{"formula": "F4Li2Mn", "sg": "Cmmm, orthorhombic", "xc": "r2SCAN+U", "remark": "the magnetic order is undecided", "largest atom-resolved magnetic moment [μ_B]": 4.21, "saturation magnetic polarisation Js [T]": 0.75, "energy advantage of parallel spin alignment over the best alternative arrangement [meV per magnetic atom]": 0.0}
{"formula": "GeMnO4", "sg": "I41md, tetragonal", "xc": "DFT (PBEsol)", "largest atom-resolved magnetic moment [μ_B]": 2.27, "saturation magnetic polarisation Js [T]": 0.00, "energy advantage of parallel spin alignment over the best alternative arrangement [meV per magnetic atom]": -59}
{"formula": "AgWF8", "sg": "P63mc", "xc": "r2SCAN+U", "largest atom-resolved magnetic moment [μ_B]": 0.38, "saturation magnetic polarisation Js [T]": 0.00, "energy advantage of parallel spin alignment over the best alternative arrangement [meV per magnetic atom]": -44}
{"formula": "iron tetrafluoride (FeF4)", "sg": "I4/mmm, tetragonal", "xc": "r2SCAN+U", "largest atom-resolved magnetic moment [μ_B]": 3.17, "saturation magnetic polarisation Js [T]": 0.00, "energy advantage of parallel spin alignment over the best alternative arrangement [meV per magnetic atom]": -31}
{"formula": "NiV2O6", "sg": "C2/m", "xc": "r2SCAN+U", "remark": "the magnetic order is undecided", "largest atom-resolved magnetic moment [μ_B]": 1.69, "saturation magnetic polarisation Js [T]": 0.00, "energy advantage of parallel spin alignment over the best alternative arrangement [meV per magnetic atom]": -0.4}
{"formula": "AgCuO2", "sg": "P63/mmc, hexagonal", "xc": "r2SCAN meta-GGA", "largest atom-resolved magnetic moment [μ_B]": 0.98, "saturation magnetic polarisation Js [T]": 0.00, "energy advantage of parallel spin alignment over the best alternative arrangement [meV per magnetic atom]": -9}
{"formula": "AgFeOF2", "sg": "Ima2", "xc": "r2SCAN+U", "largest atom-resolved magnetic moment [μ_B]": 3.85, "saturation magnetic polarisation Js [T]": 0.00, "energy advantage of parallel spin alignment over the best alternative arrangement [meV per magnetic atom]": -223}
{"formula": "BiCl6K2", "sg": "P21/c, monoclinic", "xc": "r2SCAN meta-GGA", "largest atom-resolved magnetic moment [μ_B]": 0.13, "saturation magnetic polarisation Js [T]": 0.04, "spin polarization ratio at the Fermi energy (absolute value) [%]": 26, "energy advantage of parallel spin alignment over the best alternative arrangement [meV per magnetic atom]": 5}
{"formula": "FeSO4", "sg": "Cmcm", "xc": "DFT (PBEsol)", "largest atom-resolved magnetic moment [μ_B]": 3.32, "saturation magnetic polarisation Js [T]": 0.00, "spin polarization ratio at the Fermi energy (absolute value) [%]": 0.0, "energy advantage of parallel spin alignment over the best alternative arrangement [meV per magnetic atom]": -19, "measured": "ordered moment 4.1 μB (CrVO4 type, for Fe)"}
{"formula": "Co3F14Rb3", "sg": "C2/m, monoclinic", "xc": "r2SCAN+U", "remark": "the magnetic order is undecided", "largest atom-resolved magnetic moment [μ_B]": 3.04, "saturation magnetic polarisation Js [T]": 0.22, "energy advantage of parallel spin alignment over the best alternative arrangement [meV per magnetic atom]": 0.0}
{"formula": "CrKSe", "sg": "P4/nmm, tetragonal", "xc": "r2SCAN meta-GGA", "largest atom-resolved magnetic moment [μ_B]": 3.85, "saturation magnetic polarisation Js [T]": 0.00, "spin polarization ratio at the Fermi energy (absolute value) [%]": 0.0, "energy advantage of parallel spin alignment over the best alternative arrangement [meV per magnetic atom]": -388}
{"formula": "LaFe4Si3O12", "sg": "R-3", "xc": "r2SCAN+U", "largest atom-resolved magnetic moment [μ_B]": 3.99, "saturation magnetic polarisation Js [T]": 0.43, "energy advantage of parallel spin alignment over the best alternative arrangement [meV per magnetic atom]": -4}